r²SCAN predicts that Mg4Pt5Zn (P4/mmm) has a resistivity–mean free path product along the worst axis of 13.3 ×10⁻¹⁶ Ω m². r²SCAN gives Li7In2 (P-3m1) a resistivity–mean free path product along the worst axis of 14.1 ×10⁻¹⁶ Ω m². r²SCAN gives CoIr6Pt (C2/m) a resistivity–mean free path product along the worst axis of 8.66 ×10⁻¹⁶ Ω m² and a transport spin polarization of -37 %. r²SCAN predicts that Zr8CN2 (C2/m) has a resistivity–mean free path product along the worst axis of 34.9 ×10⁻¹⁶ Ω m². r²SCAN gives Rh3Pd2Ga3 (Immm) a resistivity–mean free path product along the worst axis of 18.3 ×10⁻¹⁶ Ω m². r²SCAN predicts that LaNi2RhGa4 (R-3m) has a resistivity–mean free path product along the worst axis of 30.2 ×10⁻¹⁶ Ω m². r²SCAN predicts that Ni6IrCu2 (C2/m) has a resistivity–mean free path product along the worst axis of 12.5 ×10⁻¹⁶ Ω m² and a transport spin polarization of 32 %. r²SCAN predicts that Zr8Ta (I4/mmm) has a resistivity–mean free path product along the worst axis of 8.44 ×10⁻¹⁶ Ω m². r²SCAN predicts that Sr2NiPd2 (Immm) has a resistivity–mean free path product along the worst axis of 41.5 ×10⁻¹⁶ Ω m². r²SCAN predicts that YZr2Sn (Cmcm) has a resistivity–mean free path product along the worst axis of 194 ×10⁻¹⁶ Ω m². r²SCAN gives Mg2Co3Ga (P63/mmc) a resistivity–mean free path product along the worst axis of 31.0 ×10⁻¹⁶ Ω m² and a transport spin polarization of 48 %. r²SCAN gives Ba8InAl2 (Immm) a resistivity–mean free path product along the worst axis of 93.6 ×10⁻¹⁶ Ω m² and a transport spin polarization of 32 %. r²SCAN predicts that LaNiGa2Al4 (P4/mmm) has a resistivity–mean free path product along the worst axis of 29.6 ×10⁻¹⁶ Ω m². r²SCAN+rVV10 gives CaGaBi2 (P4/mmm) a resistivity–mean free path product along the worst axis of 25.2 ×10⁻¹⁶ Ω m². r²SCAN gives Ca4MgAg (P4/mmm) a resistivity–mean free path product along the worst axis of 17.1 ×10⁻¹⁶ Ω m². r²SCAN predicts that SrIr2Al2 (I4/mmm) has a resistivity–mean free path product along the worst axis of 21.0 ×10⁻¹⁶ Ω m². r²SCAN gives BaIn5 (Cmmm) a resistivity–mean free path product along the worst axis of 25.1 ×10⁻¹⁶ Ω m². r²SCAN predicts that Ta4AuSiC2 (P-6m2) has a resistivity–mean free path product along the worst axis of 30.1 ×10⁻¹⁶ Ω m². r²SCAN gives Hf2Ni6Ga (P-3m1) a resistivity–mean free path product along the worst axis of 19.0 ×10⁻¹⁶ Ω m². r²SCAN predicts that ZrTi2Sb (Cmcm) has a resistivity–mean free path product along the worst axis of 47.1 ×10⁻¹⁶ Ω m². r²SCAN predicts that WMoNi4 (Pmmm) has a resistivity–mean free path product along the worst axis of 15.9 ×10⁻¹⁶ Ω m². r²SCAN predicts that Zr2Te (C2/m) has a resistivity–mean free path product along the worst axis of 36.1 ×10⁻¹⁶ Ω m². r²SCAN predicts that V3Sb2 (C2/m) has a resistivity–mean free path product along the worst axis of 38.6 ×10⁻¹⁶ Ω m² and a transport spin polarization of -32 %. r²SCAN predicts that Zr3Ni3PdAs4 (Pm) has a resistivity–mean free path product along the worst axis of 178 ×10⁻¹⁶ Ω m².